First-principles data

When Ba2 Ir1 O6 Zn1 (Fm-3m) (-2% (001) biaxial strain) is calculated with HSE06 (remark: not the ground state), the maximum site-projected spin moment is 1.392 μB, the E<sub>strained</sub> − E<sub>unstrained</sub> is 6.392 meV per atom and the ⟨σ<sub>∥</sub>⟩ (tension positive) is -4.089 GPa.
We ran AM05 on PbMnWO<sub>6</sub> (P312) (up-down-up-down spin configuration) and found that its maximum site-projected spin moment is 2.599 μB and its energy relative to the solution from a ferromagnetic initial guess is -5.651 meV per Mn atom.
When stannite CuMn<sub>2</sub>InSe<sub>4</sub> (biaxially strained by -2.25% in the (001) plane, cell otherwise fixed) is calculated with LDA, the maximum site-projected spin moment is 4.489 μB.
When CrRuP (Pnma) (external pressure of 2.5 GPa) is calculated with PBEsol, the maximum site-projected spin moment is 2.289 μB and the 50th-percentile optical transition energy is 1.438 eV.
When the (100) surface of GdVO3 (Pnma) (5.6 Å film) is calculated with HSE06 (remark: not the ground state), the maximum site-projected spin moment is 6.946 μB.